Computed values

| Formula | Symmetry | System | Functional | Remark | Result | observed |
|---|---|---|---|---|---|---|
| Hf2 O6 Ti1 | Pbcn | - | r2SCANh | - | calculated smallest direct gap 4.82 eV; calculated SOC-corrected band gap 4.80 eV; theoretical density 8.13 g/cm³; formation energy with respect to competing phases 22 meV/atom | - |
| ThOS | P4/nmm | - | r2SCAN | - | electron Fröhlich coupling constant 1.30; stabilisation energy of the electron polaron 68 meV; electron polaron mass 0.65 m_e; Fröhlich electron-phonon coupling parameter for holes 1.61; stabilisation energy of the hole polaron 84 meV; polaron effective mass m_p* (holes) 1.1 m_e | - |
| B1 Cl2 O3 Rb1 Zn2 | R32 | Li(Zn) | r2SCAN with HSE06 band edges | further charges may be stable | (0/-1) CTL above the VBM 1.75 eV; (0/-1) CTL below the CBM 3.86 eV | - |
| As1 Co6 Mn5 | Immm | - | r2SCAN | - | main component V_zz of the EFG tensor at As -0.57 ×10²¹ V/m²; η of the EFG at As 0.18; absolute value of the nuclear quadrupole coupling constant of arsenic 4.25 MHz; highest nuclear quadrupole resonance frequency of arsenic 2.14 MHz | - |
| Li7Sr2CuN4 | Imm2 | - | r2SCAN shifted to the HSE06 gap | - | calculated absorption threshold measured from the band-gap energy 0.18 eV; direct absorption edge (α = 10 μm⁻¹) 2.64 eV; optical absorption coefficient for vertical transitions at a wavelength of 589 nm 5.2 per μm; η_max of an ideal 0.5 μm thick solar cell (direct transitions only) 26.5 % | - |
| Ca1 F6 Mg1 Zn1 | P-31c | at 300 K | r2SCAN | - | κ_ph ∥ a 5.9 W/mK; lattice contribution to the b-axis thermal conductivity 5.9 W/mK; κ_L along c 4.3 W/mK | - |
| C12H13NO3 | P21 | - | r2SCAN+rVV10 | - | m_e* 6.00 m_e | - |
| ZrFe6Ge4 | R-3m | - | r2SCAN | - | maximum on-site magnetic moment 2.72 μ_B; μ_0M 0.00 T; magnitude of the spin polarization at the Fermi level 0.00 %; energy change from FM to the most stable non-FM ordering -14 meV per magnetic atom | - |
| Al1 P1 Se1 Zn1 | R3m | - | PBEsol | - | B_0 76 GPa | - |
| Ge1 Se3 | P1 | - | r2SCAN+rVV10 | - | magnetic moment per atom 0.00 Bohr magnetons per atom | - |
| Ag2 Ca1 F8 | I422 | - | r2SCAN | - | calculated VBM–CBM gap 1.80 eV | - |
| hafnon (HfSiO4) | - | P(Si)–B(Si) | HSE06 | some electrons of B_Si–P_Si(-4) may be the host's own; B_Si–P_Si(-4) may not be converged | μ_spin(q = -4) 0 μ_B | - |
| TaCo | Cmcm | (010) surface, 4.1 Å film | PBEsol | - | specific surface energy 3.08 J/m^2 | - |
| B2PAs | P-4m2 | at 12 GPa | SOGGA11 | - | lowest Γ-point phonon frequency excluding acoustic modes (imaginary reported as negative) 230.2 cm^-1 | - |
| Ge1 Ru2 | Pnma | - | r2SCAN | - | spectral width of the hyperbolic regime 0.00 eV; average interband dielectric loss factor ε″ over the 800–2500 nm band 51 | - |
| amorphous Si0.58Al0.33Sr0.09O0.7N0.7 | - | - | r2SCAN+rVV10 | a learned potential made the glass | Cahill-Watson-Pohl minimum thermal conductivity at T = 300 K 1.3 W/mK; Cahill-Pohl lower limit to the thermal conductivity at high T 1.7 W/mK; longitudinal sound speed c_L 7.75 km/s; transverse acoustic velocity 4.38 km/s | - |
| ErAgSe2 | P212121 | - | r2SCAN | 4f levels left out | ΔE_hull 6 meV/atom; theoretical density 7.39 g/cm³ | density = 7.32 g/cm³ (orthorhombic, AgErSe2 type, X-ray density) |
| B1 Ta1 Ti1 | Cmcm | - | r2SCAN | - | ε_1 at 633 nm 7.1; Im(ε) at 633 nm 18 | - |
| BaSbP | P21/m | - | r2SCAN+rVV10 | - | D(E_F) with spin-orbit interaction 0.30 per eV per atom | - |
| Y6PtI10 | P-1 | - | r2SCAN+rVV10 shifted to the HSE06 gap | - | principal refractive index at 589 nm (axis inclined 14° to c) 2.09; refractive index n at 20° from [100] (λ = 589 nm) 2.22; refractive index at 589 nm nearly normal to the ac plane 2.30 | - |
| Mn2 O8 Sr3 Y1 | Amm2 | - | r2SCAN+U | - | magnetic moment per atom 0.50 Bohr magnetons per atom | - |
| SrCaAgMg | P-1 | 2 + 2 superlattice | HSE06 | - | calculated VBM–CBM gap 0.00 eV | - |
| Al11 Na1 O17 | R3m | - | r2SCAN | - | ΔE_hull 17 meV/atom; cohesive energy 6.29 eV/atom; theoretical density 3.21 g/cm³ | Al11 Na1 O17 (β-alumina, P63/mmc): density = 3.24 g/cm³ (composition Na2O·(8-11)Al2O3) |
| Bi1 In1 Mg14 | P-6m2 | - | GAM | - | N(E) within ~0.4 eV of E_F 0.450 states/eV per atom | - |
| Co2 Ga1 U2 | P4/mbm | - | rMS-RPBEl | doubtful | N(E) within ~0.2 eV of E_F 1.397 states/eV per atom | - |
| Cr3 O5 Rb1 | P21/m | - | HSE06 | - | calculated VBM–CBM gap 4.04 eV | - |
| β-Al1.25In0.5Ga0.25O3/β-Al0.5In0.25Ga1.25O3 on β-Ga2O3(−201) | - | - | a dielectric-dependent hybrid + SOC | this method failed a lab check: barrier for holes | E_v(β-Al1.25In0.5Ga0.25O3) - E_v(β-Al0.5In0.25Ga1.25O3) -0.037 eV | - |
| H4 Mg1 Rb2 | Pnma | - | HSE06 | - | calculated VBM–CBM gap 4.97 eV | - |
| amorphous La40O60 | - | Ca(i) | HSE06 | this method failed its lab check; a learned potential made the glass | site-to-site spread (1σ) of the (+2/+1) transition level above the valence band maximum 0.23 eV; site-to-site spread (1σ) of the (+1/0) transition level above the valence band maximum 0.22 eV | - |
| Cu1 O6 Si2 Zn1 | C2/c | - | r2SCAN+U | - | largest on-site spin moment (sphere-integrated) 0.76 μ_B | - |
| Ag2 Zr3 | I4/mmm | - | r2SCAN | - | ħω_p 3.30 eV; root-mean-square Fermi velocity 3.51 ×10⁵ m/s; electrical resistivity times electron MFP 18.3 ×10⁻¹⁶ Ω m²; lowest plasma frequency ω_p 3.12 eV; largest principal plasma frequency 3.39 eV; product of resistivity and electron mean free path along the most favourable axis 17.2 ×10⁻¹⁶ Ω m² | - |
| CuPt-type In0.5Al0.5P | - | -3% biaxial strain in the (0001) plane | r2SCAN | - | lowest Γ-point phonon frequency excluding acoustic modes (imaginary reported as negative) 78.93 cm^-1; lattice thermal conductivity at 300 K, averaged over x, y and z 44.04 W/mK; lattice thermal conductivity perpendicular to the c axis at 300 K 48.10 W/mK; c-axis lattice thermal conductivity at 300 K 35.92 W/mK; mean κ_lat of the monoisotopic crystal at T = 300 K 44.23 W/mK | - |